Calculations on NaPb2Se3 (space group Immm) with r2SCAN+rVV10 yield a total magnetic moment per formula unit of 0.00 μB.

Calculations on LiBa2ScO4 (space group Cmc21) with DFT (PBE) yield a net moment of 0.00 μB per formula unit.

With r2SCAN+rVV10, we obtain for K2PdBi2 (space group Cmcm) a net magnetic moment of 0.00 μB/formula unit.

With r2SCAN+rVV10, we obtain for rubidium metaarsenite (space group Pbcm) a magnetic moment of 0.00 μB per formula unit.

Calculations on LiTa12O12 (space group P4/mmm) with DFT (PBEsol) yield a total spin moment per formula unit of 0.00 μB.

Calculations on barium chlorite (space group Imm2) with r2SCAN meta-GGA yield a total spin moment per formula unit of 0.00 μB.

Calculations on PrCo4B (space group P6/mmm) with DFT (PBE) (remark: 4f moments left out) yield a total spin moment of 3.57 μB/formula unit.

With DFT (PBEsol), we obtain for MnFe2Ga (space group P4/mmm) a net magnetic moment of 5.93 μB per formula unit.

With r2SCAN meta-GGA, we obtain for Rb4UO5 (space group I4) a magnetic moment of 0.00 μB/formula unit.

Calculations on Ag2MnCr2Se6 (space group C2/m) with r2SCAN meta-GGA yield a total magnetic moment of 0.00 μB per formula unit.

Calculations on layered perovskite Sr2RuO4 (space group I4/mmm) with BLYP (remark: in its own antiferromagnetic order) yield a net moment of 0.00 μB/formula unit.

With r2SCAN+rVV10, we obtain for tetragonal rubidium calcium fluoride a magnetic moment of 0.00 μB per formula unit.

Calculations on manganese aluminum (space group Pm-3m) with SCAN+rVV10 (remark: another spin order may be lower) yield a magnetic moment of 3.32 μB/formula unit.

With rSCAN, we obtain for Hf2CoNi3Si4 (space group C222) (remark: another spin order may be lower) a net moment per formula unit of 1.40 μB.

Calculations on NaSrCrH6 (space group F-43m) with r2SCAN meta-GGA yield a net magnetic moment per formula unit of 0.00 μB.

Calculations on LiCoTi2O6 (space group R3) with r2SCAN+rVV10 yield a magnetic moment of 0.00 μB/formula unit.

With r2SCAN+rVV10, we obtain for AgTiO(AsO4) (space group Pna21) a magnetic moment of 0.00 μB per formula unit.

With r2SCAN meta-GGA, we obtain for Hg2CrO3 (space group C2/c) a total spin moment of 0.00 μB per formula unit.

Calculations on RuFe2Pt (space group P4/mmm) with SCAN (remark: not the ground state) yield a net moment of 8.55 μB/formula unit.

Calculations on PtCOI2 (space group P-1) with r2SCAN+D4 yield a total spin moment of 0.00 μB/formula unit.

Calculations on CaCe(AsO4)2 (space group I-4m2) with r2SCAN meta-GGA yield a net moment per formula unit of 0.00 μB.

With revTPSS, we obtain for tetragonal Mo5Si3 (space group I4/mcm) a net magnetic moment of 0.00 μB/formula unit.

With LDA (VWN), we obtain for VNiIrPt (space group Pmmm) a total spin moment per formula unit of 0.17 μB.

Calculations on Sc2Hf5NbN8 (space group P4/mmm) with r2SCAN meta-GGA yield a total spin moment per formula unit of 0.00 μB.

Calculations on W3CrP8 (space group Cm) with r2SCAN meta-GGA yield a total spin moment of 0.00 μB/formula unit.

With r2SCAN meta-GGA, we obtain for TaNbCo10 (space group C2/m) (remark: another spin order may be lower) a magnetic moment of 12.93 μB/formula unit.

Calculations on La8Ir4Pt (space group C2/m) with r2SCAN meta-GGA yield a net magnetic moment of 0.45 μB/formula unit.

Calculations on schiavinatoite (NbBO4) with r2SCAN+rVV10 yield a net magnetic moment per formula unit of 0.00 μB.

With r2SCAN meta-GGA, we obtain for VSn3S7Se (space group P3m1) (remark: another spin order may be lower) a net moment per formula unit of 1.00 μB.

With r2SCAN+U, we obtain for hexagonal cobalt monoxide a total magnetic moment of 0.00 μB per formula unit.

Calculations on RbGeBr3 (space group Amm2) with r2SCAN+rVV10 yield a magnetic moment of 0.00 μB/formula unit.

Calculations on GaB26As27 (space group F-43m) with r2SCAN meta-GGA yield a magnetic moment of 0.00 μB/formula unit.